Simulation summary

orthorhombic Cu2CdSiTe2S2 [Fmm2], n-type carriers by r²SCAN + spin-orbit coupling (remark: The undoped crystal's own electrons and holes change the coefficient by 10 μV/K or more up to 10¹⁹ per cm³ at 900 K, and the second set's often at heavier doping and lower temperature too. Those values hang on the gap, and on giving electrons and holes the same relaxation time. r2SCAN usually makes a gap too narrow. HSE06 gives these bands a gap of 1.14 eV) → Seebeck coefficient α for a doping density of 1e+18/cm³ at 600 K -459 μV/K, Seebeck coefficient α for a doping density of 1e+19/cm³ at 600 K -274 μV/K, Seebeck coefficient α for a doping density of 1e+20/cm³ at 600 K -117 μV/K
orthorhombic BaLa2In2S7 [Pbam], n-type carriers by HSE06 + spin-orbit coupling → Seebeck coefficient α for a doping density of 1e+18/cm³ at 600 K -427 μV/K, Seebeck coefficient α for a doping density of 1e+19/cm³ at 600 K -237 μV/K, Seebeck coefficient α for a doping density of 1e+20/cm³ at 600 K -106 μV/K
Li2BaMg(PO4)2 [P-3], holes by r²SCAN + spin-orbit coupling → Seebeck coefficient α for a doping density of 1e+18/cm³ at 600 K 839 μV/K, Seebeck coefficient α for a doping density of 1e+19/cm³ at 600 K 641 μV/K, Seebeck coefficient α for a doping density of 1e+20/cm³ at 600 K 443 μV/K, Seebeck coefficient α for a doping density of 1e+21/cm³ at 600 K 246 μV/K
tetragonal SrLa2S2F4 [I4/mmm], n-type carriers by HSE06 + spin-orbit coupling → Seebeck coefficient α for a doping density of 1e+18/cm³ at 600 K -527 μV/K, Seebeck coefficient α for a doping density of 1e+19/cm³ at 600 K -331 μV/K, Seebeck coefficient α for a doping density of 1e+20/cm³ at 600 K -146 μV/K
monoclinic Ba2P7Cl [P21/m], n-type carriers by r²SCAN + spin-orbit coupling → Seebeck coefficient α for a doping density of 1e+18/cm³ at 600 K -598 μV/K, Seebeck coefficient α for a doping density of 1e+19/cm³ at 600 K -401 μV/K, Seebeck coefficient α for a doping density of 1e+20/cm³ at 600 K -214 μV/K, Seebeck coefficient α for a doping density of 1e+21/cm³ at 600 K -80 μV/K
NaCl-type GaN, n-type carriers by r²SCAN + spin-orbit coupling (remark: The undoped crystal's own electrons and holes change the coefficient by 10 μV/K or more up to 10¹⁸ per cm³ at 900 K, and the second set's often at heavier doping and lower temperature too. Those values hang on the gap, and on giving electrons and holes the same relaxation time. r2SCAN usually makes a gap too narrow. HSE06 gives these bands a gap of 1.90 eV) → Seebeck coefficient α for a doping density of 1e+18/cm³ at 600 K -503 μV/K, Seebeck coefficient α for a doping density of 1e+19/cm³ at 600 K -308 μV/K, Seebeck coefficient α for a doping density of 1e+20/cm³ at 600 K -131 μV/K
aluminate sodalite Cd4Al6O12S, n-type carriers by HSE06 + spin-orbit coupling → Seebeck coefficient α for a doping density of 1e+18/cm³ at 600 K -467 μV/K, Seebeck coefficient α for a doping density of 1e+19/cm³ at 600 K -272 μV/K, Seebeck coefficient α for a doping density of 1e+20/cm³ at 600 K -106 μV/K
CaPdBN [P4/nmm], holes by HSE06 + spin-orbit coupling → Seebeck coefficient α for a doping density of 1e+18/cm³ at 600 K -26 μV/K, Seebeck coefficient α for a doping density of 1e+19/cm³ at 600 K -14 μV/K, Seebeck coefficient α for a doping density of 1e+20/cm³ at 600 K 87 μV/K, Seebeck coefficient α for a doping density of 1e+21/cm³ at 600 K 78 μV/K
orthorhombic BaSi2 [Pnma], hole carriers by HSE06 + spin-orbit coupling → Seebeck coefficient α for a doping density of 1e+18/cm³ at 600 K 593 μV/K, Seebeck coefficient α for a doping density of 1e+19/cm³ at 600 K 396 μV/K, Seebeck coefficient α for a doping density of 1e+20/cm³ at 600 K 213 μV/K, Seebeck coefficient α for a doping density of 1e+21/cm³ at 600 K 79 μV/K
CdGeN2 [Pna21], holes by r²SCAN + spin-orbit coupling → Seebeck coefficient α for a doping density of 1e+18/cm³ at 600 K 803 μV/K, Seebeck coefficient α for a doping density of 1e+19/cm³ at 600 K 605 μV/K, Seebeck coefficient α for a doping density of 1e+20/cm³ at 600 K 407 μV/K, Seebeck coefficient α for a doping density of 1e+21/cm³ at 600 K 214 μV/K
monoclinic Li5SbO5 [C2/m], hole carriers by HSE06 + spin-orbit coupling → Seebeck coefficient α for a doping density of 1e+18/cm³ at 600 K 794 μV/K, Seebeck coefficient α for a doping density of 1e+19/cm³ at 600 K 596 μV/K, Seebeck coefficient α for a doping density of 1e+20/cm³ at 600 K 400 μV/K, Seebeck coefficient α for a doping density of 1e+21/cm³ at 600 K 218 μV/K
orthorhombic AgZn2F5 [Cmcm], n-type carriers by r²SCAN + spin-orbit coupling → Seebeck coefficient α for a doping density of 1e+18/cm³ at 600 K -486 μV/K, Seebeck coefficient α for a doping density of 1e+19/cm³ at 600 K -290 μV/K, Seebeck coefficient α for a doping density of 1e+20/cm³ at 600 K -118 μV/K
rhombohedral HgSbAs [R3m], n-type carriers by HSE06 + spin-orbit coupling → Seebeck coefficient α for a doping density of 1e+18/cm³ at 600 K -33 μV/K, Seebeck coefficient α for a doping density of 1e+19/cm³ at 600 K -33 μV/K, Seebeck coefficient α for a doping density of 1e+20/cm³ at 600 K -35 μV/K, Seebeck coefficient α for a doping density of 1e+21/cm³ at 600 K -38 μV/K
orthorhombic BaGa4O7 [Pmn21], n-type carriers by r²SCAN + spin-orbit coupling → Seebeck coefficient α for a doping density of 1e+18/cm³ at 600 K -452 μV/K, Seebeck coefficient α for a doping density of 1e+19/cm³ at 600 K -258 μV/K, Seebeck coefficient α for a doping density of 1e+20/cm³ at 600 K -98 μV/K
2H-AgGaO2, hole carriers by HSE06 + spin-orbit coupling → Seebeck coefficient α for a doping density of 1e+18/cm³ at 600 K 819 μV/K, Seebeck coefficient α for a doping density of 1e+19/cm³ at 600 K 621 μV/K, Seebeck coefficient α for a doping density of 1e+20/cm³ at 600 K 423 μV/K, Seebeck coefficient α for a doping density of 1e+21/cm³ at 600 K 227 μV/K
cubic HgIn2S4 [Fd-3m], n-type carriers by HSE06 + spin-orbit coupling → Seebeck coefficient α for a doping density of 1e+18/cm³ at 600 K -299 μV/K, Seebeck coefficient α for a doping density of 1e+19/cm³ at 600 K -127 μV/K